Calculated properties

According to DFT (r2SCAN), Al5Ba2Zn3 (space group Ibam, No. 72) has an unscreened intraband plasma energy of 4.39 eV, a smallest principal value of unscreened ħω_p of 3.94 eV, a lowest-energy plasmon of 11.48 eV, a localized surface plasmon resonance quality factor −ε1/ε2 at 633 nm of 0.04, an absorptance averaged over the solar spectrum in the opaque limit of 41 % and a daylight transmittance of a 10 nm film of 22 %.

According to r²SCAN+U, F6K2MgMn (space group P4/mmm, No. 123) has a me* in the ab plane of 0.54 m_e and an electron mass parallel to the c-axis of 0.53 m_e.

According to DFT (r2SCAN), Mg3Pd12Te (space group P4/mmm, No. 123) has a reflectivity at 450 nm of 60 %, a reflectivity at 550 nm of 61 %, a reflectivity at 633 nm of 59 % and a reflectivity at 650 nm of 59 %.

At the r²SCAN with HSE06 band edges level, Zn_In in AgInS5Zn3 (space group P1, No. 1) (1a site at x = 0.5, y = 0.74, z = 0.2, growth conditions giving the lowest defect formation energy) (remark: further charges may be stable) shows a formation energy ΔEf with the Fermi level at the center of the bandgap of 0.11 eV.

According to DFT (r2SCAN), Ni3IrSi2 (space group Pmc21) has a 3d orbital population per Ni atom (occupied states) of 8.9, a DOS-weighted average of E − EF over occupied Ni 3d states of -2.35 eV, a 5d orbital population per Ir atom (occupied states) of 8.2, a DOS-weighted average of E − EF over occupied Ir 5d states of -3.73 eV, a 3p orbital population per Si atom (occupied states) of 3.0 and a DOS-weighted average of E − EF over occupied Si 3p states of -5.11 eV.

According to r²SCAN+rVV10, Rb2NaZn2H5C4O14 (space group P21/c) has a mh* (4° from c*) of 6.0 m_e, a valence-band hole effective mass at an angle of 4° to a of 24 m_e and a hole effective mass along b of 36 m_e.

According to DD-RSH-CAM, Rh on In's site in ZnInGaO4 (space group R3m) (remark: further charges may be stable) has a photoluminescence linewidth at 300 K for recombination of a conduction-band electron with the defect in charge state +1 of 0.59 eV.

According to DFT (LDA), MgGe2 (space group P6/mmm) has a density of states N(E) averaged over approximately EF ± 0.2 eV of 0.406 states/eV per atom, an avg. Fermi velocity vF of 11.20 10⁵ m/s and a relative energy vs. the R-3m polymorph of 80.41 meV atom⁻¹.

According to r²SCAN+rVV10, Al2H4O9Si2 (space group Cc, No. 9) has an energy above the hull (EAH) of 10 meV atom⁻¹, a cohesive energy Ec of 5.53 eV per atom and a calculated density of 2.64 g/cm^3. Experimentally, it has a density of 2.6 g/cm³ (nacrite).

At the DD-RSH-CAM level, O_P in LaOPZn (space group P4/nmm, No. 129) shows a (+/-) defect level above the top of the valence band of 1.38 eV and a (+/-) defect level below the bottom of the conduction band of 0.36 eV.

At the hybrid DFT (HSE06) level, GaInS3 (space group P61, No. 169) (ε_biax = +2% in the (0001) plane, all other strains zero) shows a ⟨dNN⟩ of 2.323 Å, a shortest In nearest-neighbour distance of 2.513 Å and a maximum distance from In to its first-shell neighbors of 2.679 Å.

According to DFT (r2SCAN), HfN2Zr (space group R-3m, No. 166) has an imaginary part of the interband dielectric function at 3 eV of 0.93 and an imaginary part of the interband dielectric function at 5 eV of 2.6.

At the DFT (r2SCAN) level, CuPd5Ti4 (space group P4/mmm, No. 123) shows a Vzz(Cu) of 5.27 ×10²¹ V/m², a Cu quadrupolar asymmetry parameter ηQ of 0.00, a magnitude of the Cu quadrupole coupling constant of 28.0 MHz and a frequency of the uppermost Cu NQR line of 14.0 MHz.

At the DFT-PBEsol level, Zr2SiGeO8 (space group I-4m2) (+2% biaxial strain in the (110) plane, other dimensions held) shows a static εr of 16.3.

At the DFT (r2SCAN) level, Ba4O12Sc3U (space group Im-3m, No. 229) shows a Ba-5d N(EF) per eV per Ba atom of 0.084, a Sc-3d N(EF) per eV per Sc atom of 0.080, a U-6d N(EF) per eV per U atom of 0.013, a U-5f N(EF) per eV per U atom of 0.14 and an O-2p N(EF) per eV per O atom of 1.03.

According to DFT (r2SCAN), HfNi2Sb2Sc (space group I-42d, No. 122) has a Vzz(Sc) of 0.09 ×10²¹ V/m², a Sc quadrupolar asymmetry parameter ηQ of 0.00, a magnitude of the Sc quadrupole coupling constant of 0.452 MHz, a frequency of the uppermost Sc NQR line of 0.097 MHz, a Vzz(Hf) of -0.42 ×10²¹ V/m² and a Hf quadrupolar asymmetry parameter ηQ of 0.00.

At the r²SCAN+U level, C2MnO6 (space group P21/c, No. 14) shows a mean on-site interatomic force constant (IFC) for Mn of 456 N/m, a mean on-site interatomic force constant (IFC) for C of 836 N/m and a mean on-site interatomic force constant (IFC) for O of 416 N/m.

According to DFT (r2SCAN), CdF6K2Pd (space group Fm-3m, No. 225) has a Vzz(K) of -0.005 ×10²¹ V/m², a K quadrupolar asymmetry parameter ηQ of 0.00, a magnitude of the K quadrupole coupling constant of 0.0078 MHz, a frequency of the uppermost K NQR line of 0.0039 MHz, a Vzz(Cd) of 0.159 ×10²¹ V/m² and a Cd quadrupolar asymmetry parameter ηQ of 0.00.

According to MS-PBEl, a neutral Si-on-Rh antisite in Ti2RhSi2 (space group P4/mbm) (30-atom cell, from the pure elements) (remark: doubtful: it includes the strain energy of another functional's geometry) has a formation energy of 2.93 eV.

According to hybrid DFT (HSE06), Br6RbTl5 (space group C2/m, No. 12) has a calculated bandgap energy of 3.25 eV.

According to DFT (r2SCAN), a nearest-neighbor Ta_Hf–N_O pair in o-HfO2 (space group Pca21, No. 29) has a lowest calculated energy vs. the NN pair (charge 0, separation 4.59 Å) of 0.40 eV.

According to DFT (r2SCAN), Cu3Sc2 (space group Fdd2, No. 43) has a bulk modulus B of 101 GPa.

At the DFT (r2SCAN) level, BiLaRh (space group P-62m, No. 189) shows an imaginary part of the interband dielectric function at 3 eV of 20 and an imaginary part of the interband dielectric function at 5 eV of 9.9.

According to hybrid DFT (HSE06), C on Si's site next to interstitial N in 4H-SiC (space group P63mc) (remark: C_Si–N_i(0) can rearrange into a lower defect; C_Si–N_i(-1) can rearrange into a lower defect; C_Si–N_i can rearrange into a lower defect) has a (0/-) defect level above the top of the valence band of 2.10 eV and a (0/-) defect level below the bottom of the conduction band of 1.04 eV.